{"formula": "infinite-layer CaFeO2", "sg": "P4/mmm", "xc": "PET-OMat-S (machine-learned potential)", "volume of the conventional unit cell [Å³]": 51.20, "number of atoms in the cell": 4, "volume per atom [Å³]": 12.80}
{"formula": "Cs3NiO4", "sg": "P2_1/m", "xc": "r2SCAN meta-GGA", "unit cell volume [Å³]": 369.1, "number of formula units Z": 2, "volume per atom [Å³]": 23.07}
{"formula": "FeScF6", "sg": "Fm-3m", "xc": "r2SCAN+U", "cell volume (Z = 4) [Å³]": 491.5}
{"formula": "MgZrAgSn", "sg": "Pmmm", "xc": "r2SCAN meta-GGA", "cell volume [Å³]": 81.80, "number of atoms in the cell": 4, "volume per atom [Å³]": 20.45}
{"formula": "lutetium sesquiselenide (Lu2Se3)", "sg": "P2_1/m", "xc": "r2SCAN meta-GGA", "unit cell volume (10 atoms) [Å³]": 249.1}
{"formula": "Mg2YFe2", "sg": "I4/mmm", "xc": "r2SCAN+rVV10", "cell volume [Å³]": 196.1, "number of atoms in the cell": 10}
{"formula": "NbVN2", "sg": "P3m1", "xc": "PET-OMAD-S (machine-learned potential)", "unit cell volume [Å³]": 46.40, "number of atoms in the cell": 4, "volume per atom [Å³]": 11.60}
{"formula": "Ag2Ga2SSe3", "sg": "P3m1", "xc": "PBE+D3(BJ)", "unit cell volume [Å³]": 192.9, "number of formula units Z": 1, "volume per atom [Å³]": 24.12}
{"formula": "Rb4AuSb", "sg": "C2/c", "xc": "r2SCAN meta-GGA", "cell volume V [Å³]": 1067, "number of formula units Z": 4}
{"formula": "Sc2TaV5Ru8", "sg": "I4/mmm", "xc": "r2SCAN meta-GGA", "unit-cell volume [Å³]": 456.7, "number of atoms in the cell": 32}
{"formula": "SrAg3Au9", "sg": "C2/m", "xc": "r2SCAN meta-GGA", "volume of the unit cell [Å³]": 502.1, "number of formula units Z": 2}
{"formula": "BaCaHfZrO6", "sg": "Pmmm", "xc": "MACE-MPA-0 (machine-learned potential)", "cell volume [Å³]": 146.1, "number of atoms in the cell": 10}
{"formula": "tetratantalum hafnium pentacarbide (HfTa4C5)", "sg": "R-3m", "xc": "DFT (PBEsol)", "unit-cell volume (hexagonal axes, 30 atoms) [Å³]": 335.0}
{"formula": "SnGe", "sg": "P3m1", "xc": "DFT (PBEsol)", "unit-cell volume [Å³]": 172.9, "number of atoms in the cell": 6}
{"formula": "Ir2Ge3", "sg": "R-3c", "xc": "r2SCAN meta-GGA", "volume of the unit cell (hexagonal axes, Z = 6) [Å³]": 540.3, "volume per atom [Å³]": 18.01}
{"formula": "Pb2ZrSnO6", "sg": "P4/mmm", "xc": "PET-OMAD-S (machine-learned potential)", "unit cell volume [Å³]": 138.5, "number of atoms in the cell": 10}